First-principles data

| Formula | Space group | Case | Functional | Azimuthally averaged tensile surface stress [N/m] |
|---|---|---|---|---|
| ScZr₂Ru₃ | P4/mmm | (103) facet, top layer ScZr₂Ru₃, then ScZr₂Ru₃ | DFT (r2SCAN) | 2.2 |